DFT results

r2SCAN predicts that Co8RhS8 in Fm-3m has a phonon contribution to the Helmholtz free energy (T = 50 K) of 52 meV/atom, a phonon contribution to the Helmholtz free energy (T = 100 K) of 51 meV/atom, a phonon contribution to the Helmholtz free energy (T = 200 K) of 41 meV/atom, a phonon contribution to the Helmholtz free energy (T = 298 K) of 23 meV/atom, a phonon contribution to the Helmholtz free energy (T = 600 K) of -72 meV/atom and a phonon contribution to the Helmholtz free energy (T = 1000 K) of -256 meV/atom.

HSE06 + spin-orbit coupling predicts that Ge1 Te4 Zr1 in No. 36 has an undoped Seebeck coefficient α at 300 K (scattering rate ∝ DOS) of 380 μV K⁻¹, an undoped Seebeck coefficient α at 600 K (scattering rate ∝ DOS) of 206 μV K⁻¹ and an undoped Seebeck coefficient α at 900 K (scattering rate ∝ DOS) of 132 μV K⁻¹.

r2SCAN + spin-orbit coupling gives p-type carriers in anti-CdCl2-type cesium monoxide a Seebeck coefficient S at T = 900 K and doping concentration 1e+18 cm⁻³ of 869 μV K⁻¹, a Seebeck coefficient S at T = 900 K and doping concentration 1e+19 cm⁻³ of 673 μV K⁻¹, a Seebeck coefficient S at T = 900 K and doping concentration 1e+20 cm⁻³ of 474 μV K⁻¹ and a Seebeck coefficient S at T = 900 K and doping concentration 1e+21 cm⁻³ of 279 μV K⁻¹.

r2SCAN predicts that Ba2 Ga3 Ge1 Zn4 in No. 21 has a cell parameter a of 6.315 Å, a b-axis length of 6.333 Å and a lattice constant c of 10.95 Å.

r2SCAN with HSE06 band edges predicts that Si substituting for N (Si<sub>N</sub>) in zinc-blende boron nitride (in the growth that favours it most) (remark: further charges may be stable) has a formation energy in the 0 charge state with the Fermi level at the valence band maximum of 9.68 eV and a formation energy in the -1 charge state with the Fermi level at the valence band maximum of 12.76 eV.

LDA gives an atomically thin sheet of S1 Se1 Sn1 Zn1 in No. 160 (1 layer) a cleavage energy E<sub>cl</sub> of 0.36 J m⁻².

PBEsol+U predicts that Hf1 Nb1 O4 in No. 109 (remark: signs depend on the cell's orientation) has a piezoelectric strain constant d15 of 1.4 pC/N, a piezoelectric strain constant d31 of 0.4 pC/N and a piezoelectric strain constant d33 of 0.0 pC/N.

r2SCAN predicts that Mg1 Sc1 Sn1 in No. 62 has a μ_Sc of 0.23 μB.

r2SCAN+rVV10 predicts that the (101) surface of CuInGa4Se8 in P-42m (ending in Se over Se and Ga) has a specific surface energy of 0.63 J m⁻².

r2SCAN predicts that In2 Pt2 Sr1 in No. 139 has a ⟨V<sub>Bader</sub>⟩(Sr) of 19.2 Å3, a ⟨V<sub>Bader</sub>⟩(Pt) of 28.2 Å3 and a ⟨V<sub>Bader</sub>⟩(In) of 20.0 Å3.

r2SCAN gives a chemically disordered alloy of Sr<sub>0.875</sub>Ba<sub>0.125</sub>Gd<sub>2</sub>O<sub>4</sub> in No. 62 a formation energy per atom of -3.50 eV/atom.

r2SCAN gives O5 Sr1 Ti2 in No. 5 a highest linear electro-optical (Pockels) coefficient of 16.8 pm/V, a maximum electro-optic figure of merit n³r of 185 pm/V and a largest electro-optic n³r normalised to the permittivity along the field of 6.19 pm/V.

r2SCAN gives Ru1 Si1 Ta1 in No. 46 an unscreened Drude plasma energy of 2.04 eV, an unscreened plasma energy (minimum over polarisation directions) of 1.32 eV, an energy of the lowest-lying plasmon of 23.24 eV, a solar absorptance of an opaque sample of 45 %, a luminous transmittance T<sub>lum</sub> for a 10 nm thin film of 16 % and a hyperbolic spectral bandwidth Δ(ħω) of 0.00 eV.

r2SCAN+rVV10 gives Au1 Br2 Cl2 Rb1 in No. 15 (at 300 K) a cubic anharmonic force as a percentage of the harmonic force at classical thermal displacements of 21, a percentage share of four-phonon interactions in the scattering of heat-conducting phonons of 16 and an off-diagonal contribution to lattice thermal conductivity in percent of 30.

PBEsol gives Y2Ni3Rh in R-3m (compare: elements) a PBEsol equilibrium volume of 15.35 Å3/atom and a PBEsol formation energy of -0.528 eV/atom.

r2SCAN+rVV10 predicts that Rb1 Te4 Y1 in No. 125 has a ΔE<sub>hull</sub> of 0.0 meV/atom, a cohesive energy of the solid of 3.64 eV/atom, a ρ of 5.41 g/cm^3 and a formation enthalpy with spin-orbit coupling of -1.105 eV/atom.